DFT results

Q: What does MS0 give for tetragonal Al₄GeSb₂Te (#121) (remark: doubtful)?
A: The average electron effective mass is 0.27 m_0.

Task: estimate the B1WC result for tetragonal ordered AlP₀.₈Sb₀.₂ (#82) (-3% biaxial strain parallel to (001)).
Answer: computed smallest valence-to-conduction band gap at the same k-point 2.127 eV

Task: estimate the r²SCAN result for ATO-type AlPO₄.
Answer: mh (∥ ab) 27 m_0 and hole mass parallel to the c-axis 10 m_0

Task: estimate the HSE06 result for monoclinic GaNbO₄ (#12).
Answer: computed direct gap Eg^dir 5.53 eV, volumetric mass density 5.07 g/cc and formation energy with respect to competing phases -16 meV atom⁻¹

Q: What does SOGGA give for tetragonal Pt₂RhAuZn₂ (#139)?
A: The V/N is 14.2 Å^3/atom.

Q: What does r²SCAN+rVV10 give for LiGeN (P63mc)?
A: The computed E_gap is 1.81 eV.

Task: estimate the r²SCAN result for La2Ru2Ga3 (P-1).
Answer: absorptive part of the interband relative permittivity at 3 eV 16 and absorptive part of the interband relative permittivity at 5 eV 8.3

Q: What does r²SCAN give for tetragonal Cu₂As (#129)?
A: The frequency of the lowest Γ-point optical mode (negative values denote imaginary frequencies) is 67.47 cm^-1.

Task: estimate the r²SCAN result for rhombohedral Cu₃Mg₂SbO₆ (#167).
Answer: ∂Eg/∂p 24.9 meV/GPa, computed slope of Eg versus the natural logarithm of volume -3.01 eV, computed aV (lowest direct gap) -3.01 eV and bulk modulus 121 GPa

Q: What does HSE06 + SOC give for mobile electrons in orthorhombic Tl₂BeF₄ (#62)?
A: The thermoelectric power (TEP) at 300 K with doping of 1e+18 per cubic centimetre is -518 uV/K, the thermoelectric power (TEP) at 300 K with doping of 1e+19 per cubic centimetre is -322 uV/K, the thermoelectric power (TEP) at 300 K with doping of 1e+20 per cubic centimetre is -149 uV/K and the thermoelectric power (TEP) at 300 K with doping of 1e+21 per cubic centimetre is -54 uV/K.

Task: estimate the HSE06 result for a tellurium atom occupying an arsenic lattice site adjacent to the hydrogen interstitial in ZB GaAs.
Answer: metastable trap level Et − Ev (+/2+) 1.01 eV and metastable trap depth Ec − Et (+/2+) 0.34 eV

Q: What does r²SCAN give for orthorhombic La₄Ni₃Ga (#25)?
A: The real permittivity ε′ at 633 nm is -2.4 and the ε″(633 nm) is 20.

Q: What does r²SCAN give for monoclinic AgAlP₂O₇ (#14)?
A: The elastic modulus c11 is 220 GPa, the elastic modulus c12 is 79.4 GPa, the elastic modulus c13 is 76.6 GPa, the elastic modulus c22 is 144 GPa, the elastic modulus c23 is 74.1 GPa and the elastic modulus c33 is 210 GPa.

Task: estimate the r²SCAN with HSE06 band edges result for V3Ir on BeTe(001) (remark: this method failed its lab check).
Answer: n-type SBH 2.27 eV and p-type SBH 0.14 eV

Q: What does r²SCAN give for VCr2C (Cmcm) (remark: without LO-TO splitting)?
A: The highest phonon wavenumber at q = 0 (without LO–TO splitting) is 628 cm^-1.

Task: estimate the B1WC result for a neutral Co vacancy in HCoO2 (R-3m) (64-atom cell).
Answer: M_tot per cell 3 μ_B

Task: estimate the r²SCAN result for triclinic Eu₄MgTi₃O₁₂ (#2).
Answer: PDOS(EF) of europium 5d orbitals per eV per atom of Eu 0.026, PDOS(EF) of europium 4f orbitals per eV per atom of Eu 4.75, PDOS(EF) of titanium 3d orbitals per eV per atom of Ti 0.071 and PDOS(EF) of oxygen 2p orbitals per eV per atom of O 0.065

Q: What does r²SCAN+rVV10 give for monoclinic C₈H₁₂Cl₂O₄ (#14)?
A: The VB1–VB2 splitting is 0.00 eV.

Task: estimate the r²SCAN result for tetragonal B₂CS (#122).
Answer: Kurtz–Perry effective second-harmonic generation coefficient dKP 5.48 pm/V, max. d_SHG (all polarizations parallel) 7.48 pm/V and Miller coefficient 0.021 pm/V

Task: estimate the r²SCAN result for YMgIr4 (F-43m).
Answer: principal EFG component Vzz at the Y site 0.00 ×10²¹ V/m² and principal EFG component Vzz at the Mg site 0.00 ×10²¹ V/m²

Q: What does r²SCAN give for monoclinic LaY₂ScS₄ (#10)?
A: The DOS at the Fermi level is 0.52 per eV per atom.

Q: What does r²SCAN+rVV10 with HSE06 band edges give for a fluorine atom occupying a selenium lattice site in monoclinic YBiSe₃ (#11) (Wyckoff site 2e at 0.98, 0.25, 0.66, growth conditions giving the lowest defect formation energy) (remark: further charges may be stable)?
A: The formation energy at the VBM for charge state +1 is -0.01 eV, the formation energy at the VBM for charge state 0 is 1.47 eV and the formation energy at the VBM for charge state -1 is 3.46 eV.

Q: What does r²SCAN give for triclinic HfPd₄Au₂ (#1)?
A: The mean net atomic charge of Hf from Bader analysis is 1.90 e, the mean net atomic charge of Pd from Bader analysis is -0.29 e and the mean net atomic charge of Au from Bader analysis is -0.37 e.

Q: What does r²SCAN give for monoclinic BaCuZn₄ (#12) (remark: metallic, and in good metals electrons carry most of the heat)?
A: The K/G is 3.11, the longitudinal speed of sound is 3.09 km/s, the transverse speed of sound is 1.47 km/s, the Debye sound velocity vD is 1.65 km/s, the θ_Debye is 180 K and the amorphous limit of the lattice thermal conductivity is 0.45 W/m·K.